Calculated properties

We ran r2SCAN+rVV10 on R-3c Ba3W2O9(11-20) on P3121 Te(10-10) and found that its work of separation is 0.44 J/m², its shortest distance across is 3.11 Å and its interface dipole is -0.92 eV.
We ran r2SCAN+rVV10 on I-4 ZnGa2Se4(001) on C2/c Rb2PaF7(11-1) and found that its work of separation is 0.539 J/m², its shortest distance across is 1.92 Å and its interface dipole is 2.57 eV.
We ran r2SCAN+rVV10 on ruthenium(0001) deposited on InGaP2(100) [zincblende (110)] (remark: this method failed a lab check: work of separation) and found that its work of separation is 2.94 J/m².
We ran r2SCAN+rVV10 on Fm-3m VN(100) on Pnma SrNbO3(010) and found that its work of separation is 2.56 J/m², its shortest distance across is 2.13 Å and its contact potential is 1.87 eV.
We ran r2SCAN+rVV10 on gallium(111) deposited on tantalum arsenide (101) and found that its work of separation is 2.41 J/m², its shortest distance across is 2.44 Å and its contact potential is -0.31 eV.
We ran r2SCAN+rVV10 on the Al-terminated aluminum diboride (0001)/tantalum(110) interface (remark: this method failed its lab check) and found that its work of separation is 4.23 J/m², its work of adhesion (at most twice the metal's surface energy) is 4.23 J/m² and its contact angle is 61 degrees.
We ran r2SCAN+rVV10 on yttrium orthoaluminate (100) deposited on ferroelectric orthorhombic zirconia(110) and found that its work of separation is 2.54 J/m², its shortest distance across is 1.93 Å and its interface dipole is 1.27 eV.
When the calcium fluoride (111)/iridium(001) interface is calculated with r2SCAN+rVV10 (remark: this method failed a lab check: a work of adhesion's change between two substrates), the work of separation is 0.520 J/m², the work of adhesion (at most twice the metal's surface energy) is 0.521 J/m² and the contact angle is 149 degrees.
We ran r2SCAN+rVV10 on beryllium oxide (10-10) deposited on rubidium iodide (100) and found that its work of separation is 0.27 J/m², its shortest distance across is 3.06 Å and its interface dipole is 0.16 eV.
We ran r2SCAN+rVV10 on Nb3B2(100) deposited on BaAu2O4(101) (remark: this method failed a lab check: work of separation) and found that its work of separation is 5.22 J/m².
We ran r2SCAN+rVV10 on Fm-3m Mg2Ge(110) on I-42d ZnGeP2(110) and found that its work of separation is 1.40 J/m², its shortest distance across is 2.39 Å and its interface dipole is -0.89 eV.
When lithium iodide (111) deposited on IGZO(11-20) is calculated with r2SCAN+rVV10, the work of separation is 0.848 J/m², the shortest distance across is 1.81 Å and the interface dipole is 0.0772 eV.
We ran r2SCAN+rVV10 on zirconium trialuminide (001) deposited on Zr5Te4(110) and found that its work of separation is 1.74 J/m², its shortest distance across is 2.81 Å and its contact potential is 0.658 eV.
We ran r2SCAN+rVV10 on nickel monoboride (010) deposited on cubic cadmium sulfide (100) (remark: this method failed a lab check: work of separation) and found that its work of separation is 1.50 J/m².
We ran r2SCAN+rVV10 on nickel germanide (101) deposited on indium monoselenide (0001) (P6_3/mmc) (remark: this method failed a lab check: work of separation) and found that its work of separation is 0.67 J/m².
When Na(110) on TaN-ended Ta2N(11−21) (ε-Fe2N structure) is calculated with r2SCAN+rVV10, the work of separation is 1.10 J/m², the work of adhesion (at most twice the metal's surface energy) is 0.526 J/m², the contact angle is 0 degrees and the spacing is 2.62 Å.
We ran r2SCAN+rVV10 on InGaP2(112) [zincblende (110)] deposited on zinc silicon arsenide (110), fit 3 and found that its work of separation is 1.82 J/m², its shortest distance across is 2.27 Å and its interface dipole is -0.12 eV.
We ran r2SCAN+rVV10 on palladium disulfide (001) deposited on zinc selenide (100) and found that its work of separation is 0.46 J/m², its shortest distance across is 2.59 Å and its interface dipole is -0.54 eV.
We ran r2SCAN+rVV10 on P4/mmm BaNb4O6(001) on P-4m2 InGaAs2(001) [zincblende (100)] (remark: this method failed a lab check: work of separation) and found that its work of separation is 1.12 J/m².
We ran r2SCAN+rVV10 on cubic zirconia(111) deposited on cadmium diarsenide (100) and found that its work of separation is 0.44 J/m², its shortest distance across is 2.34 Å and its interface dipole is -0.63 eV.
We ran r2SCAN+rVV10 on PdCoO2(01-15) deposited on Ba4As2O(001) (remark: this method failed a lab check: work of separation) and found that its work of separation is 2.25 J/m².
When technetium(0001) deposited on titanium monosilicide (110), fit 4 is calculated with r2SCAN+rVV10, the work of separation is 3.93 J/m², the shortest distance across is 2.35 Å and the contact potential is 0.288 eV.
We ran r2SCAN+rVV10 on fcc cobalt(110) deposited on aluminum antimonide (110) (remark: this method failed a lab check: work of separation) and found that its work of separation is 2.69 J/m².
When Nb2Se(001) deposited on Ge2As2Te5(0001) is calculated with r2SCAN+rVV10 (remark: this method failed a lab check: work of separation), the work of separation is 0.62 J/m².
When Fm-3m NaCl(100) on R-3m NaErS2(10-14) is calculated with r2SCAN+rVV10, the work of separation is 0.776 J/m², the shortest distance across is 2.75 Å and the interface dipole is -0.789 eV.
When strontium selenide (100) deposited on aluminum antimonide (110), fit 2 is calculated with r2SCAN+rVV10, the work of separation is 0.327 J/m², the shortest distance across is 2.54 Å and the interface dipole is -1.08 eV.
We ran r2SCAN+rVV10 on the tungsten trioxide (001)/Pt3Sn(111) interface (remark: this method failed a lab check: a work of adhesion's change between two substrates) and found that its work of separation is 0.57 J/m², its work of adhesion (at most twice the metal's surface energy) is 0.57 J/m² and its contact angle is 132 degrees.
When P4/nmm SnO(001) on F-43m BN(110) is calculated with r2SCAN+rVV10, the work of separation is 0.546 J/m², the shortest distance across is 2.35 Å and the interface dipole is -1.39 eV.
When Fm-3m YN(100) on Immm Na2PtO2(001) is calculated with r2SCAN+rVV10, the work of separation is 0.65 J/m², the shortest distance across is 2.51 Å and the interface dipole is 1.32 eV.
We ran r2SCAN+rVV10 on tin dioxide (110) deposited on magnesium germanide (110) and found that its work of separation is 1.55 J/m², its shortest distance across is 1.98 Å and its interface dipole is 1.53 eV.
When Pm-3n W(100) on Pnma Co2Si(100) is calculated with r2SCAN+rVV10, the work of separation is 5.77 J/m², the shortest distance across is 2.35 Å and the contact potential is 0.34 eV.
When Hf5Te4(100) deposited on copper aluminum ditelluride (110) is calculated with r2SCAN+rVV10 (remark: this method failed a lab check: work of separation), the work of separation is 0.513 J/m².